Task: estimate the r2SCAN result for half-Heusler ErNiSb (F-43m, No. 216) (at T = 600 K).
Answer: upper cut-off frequency enclosing 50% of the integrated spectral thermal conductivity κ(ω) 67 cm^-1 and upper cut-off frequency enclosing 90% of the integrated spectral thermal conductivity κ(ω) 146 cm^-1

Q: What does r2SCAN+U give for β-lithium iron phosphate (at T = 600 K)?
A: The upper cut-off frequency enclosing 50% of the integrated spectral thermal conductivity κ(ω) is 93 cm^-1 and the upper cut-off frequency enclosing 90% of the integrated spectral thermal conductivity κ(ω) is 250 cm^-1.

Task: estimate the r2SCAN+U result for La3MnGa5O14 (P321, No. 150) (at T = 300 K).
Answer: upper cut-off frequency enclosing 50% of the integrated spectral thermal conductivity κ(ω) 63 cm^-1 and upper cut-off frequency enclosing 90% of the integrated spectral thermal conductivity κ(ω) 282 cm^-1

Q: What does r2SCAN+U give for LiFeSi2O6 (P2_1/c, No. 14) (at T = 300 K)?
A: The upper cut-off frequency enclosing 50% of the integrated spectral thermal conductivity κ(ω) is 85 cm^-1 and the upper cut-off frequency enclosing 90% of the integrated spectral thermal conductivity κ(ω) is 273 cm^-1.

Task: estimate the r2SCAN+rVV10 result for Ba4Ga4SnSe12 (P-42_1c, No. 114) (at T = 300 K).
Answer: upper cut-off frequency enclosing 50% of the integrated spectral thermal conductivity κ(ω) 25 cm^-1 and upper cut-off frequency enclosing 90% of the integrated spectral thermal conductivity κ(ω) 68 cm^-1

Q: What does r2SCAN+U+rVV10 give for molybdenum dioxide (R3m, No. 160) (at T = 300 K)?
A: The upper cut-off frequency enclosing 50% of the integrated spectral thermal conductivity κ(ω) is 115 cm^-1 and the upper cut-off frequency enclosing 90% of the integrated spectral thermal conductivity κ(ω) is 272 cm^-1.

Task: estimate the r2SCAN result for BaV2SiO8 (P-3, No. 147) (at T = 300 K).
Answer: upper cut-off frequency enclosing 50% of the integrated spectral thermal conductivity κ(ω) 114 cm^-1 and upper cut-off frequency enclosing 90% of the integrated spectral thermal conductivity κ(ω) 408 cm^-1

Q: What does r2SCAN+rVV10 give for ordered Mg0.5Zn0.5Te (R3m, No. 160) (at T = 300 K)?
A: The upper cut-off frequency enclosing 50% of the integrated spectral thermal conductivity κ(ω) is 36 cm^-1 and the upper cut-off frequency enclosing 90% of the integrated spectral thermal conductivity κ(ω) is 73 cm^-1.

Q: What does r2SCAN+U give for olivine FePO4 (Pnma) (at 300 K)?
A: The upper cut-off frequency enclosing 50% of the integrated spectral thermal conductivity κ(ω) is 68 cm^-1 and the upper cut-off frequency enclosing 90% of the integrated spectral thermal conductivity κ(ω) is 163 cm^-1.

Task: estimate the r2SCAN+U result for ZnVSiO5 (P-1) (at 600 K).
Answer: upper cut-off frequency enclosing 50% of the integrated spectral thermal conductivity κ(ω) 87 cm^-1 and upper cut-off frequency enclosing 90% of the integrated spectral thermal conductivity κ(ω) 433 cm^-1

Task: estimate the r2SCAN result for lanthanum dititanate (C2/m, No. 12) (at T = 600 K).
Answer: upper cut-off frequency enclosing 50% of the integrated spectral thermal conductivity κ(ω) 58 cm^-1 and upper cut-off frequency enclosing 90% of the integrated spectral thermal conductivity κ(ω) 329 cm^-1

Q: What does r2SCAN+U give for Mg6ZnCoO8 (P4/mmm, No. 123) (at T = 300 K)?
A: The upper cut-off frequency enclosing 50% of the integrated spectral thermal conductivity κ(ω) is 68 cm^-1 and the upper cut-off frequency enclosing 90% of the integrated spectral thermal conductivity κ(ω) is 323 cm^-1.